Calculated properties

Calculations on Rh2CrSi (I4/mmm) with r2SCAN yield an interband ε2 averaged over 800–2500 nm of 20.

With r2SCAN, we obtain for YPtAgAu (F-43m, no. 216) an interband ε2 averaged over 800–2500 nm of 52.

Calculations on YFe (R-3m, no. 166) with r²SCAN+rVV10 yield an interband ε2 averaged over 800–2500 nm of 23.

With r2SCAN, we obtain for WNi2Ir (Pmmn, no. 59) an interband ε2 averaged over 800–2500 nm of 45.

With r2SCAN, we obtain for Y3RuGa3Sn2 (P-62m, no. 189) an interband ε2 averaged over 800–2500 nm of 22.

With r²SCAN+rVV10, we obtain for BiMnSe2 (R-3m, no. 166) an interband ε2 averaged over 800–2500 nm of 22.

With r2SCAN, we obtain for Sc4NiCu2Ga (R-3m, no. 166) an interband ε2 averaged over 800–2500 nm of 21.

With r2SCAN, we obtain for Ti2CoB2 (Cmmm, no. 65) an interband ε2 averaged over 800–2500 nm of 25.

Calculations on Y2RhGe2 (C2/m, no. 12) with r2SCAN yield an interband ε2 averaged over 800–2500 nm of 26.

Calculations on TiPdPtZn (I-4m2, no. 119) with r2SCAN yield an interband ε2 averaged over 800–2500 nm of 37.

Calculations on Ti5SiSb3 (P6_3/mcm, no. 193) with r2SCAN yield an interband ε2 averaged over 800–2500 nm of 44.

Calculations on Zr4NiPd (P4/mcc) with r2SCAN yield an interband ε2 averaged over 800–2500 nm of 64.

With r2SCAN, we obtain for Nb2RhIr5 (Pbam, no. 55) an interband ε2 averaged over 800–2500 nm of 30.

With r2SCAN, we obtain for Sc2ZrInB (P4/mmm, no. 123) an interband ε2 averaged over 800–2500 nm of 24.

Calculations on NbMnSi (P4/nmm, no. 129) with r2SCAN yield an interband ε2 averaged over 800–2500 nm of 38.

Calculations on TiAs2 (I4/mcm, no. 140) with r2SCAN yield an interband ε2 averaged over 800–2500 nm of 20.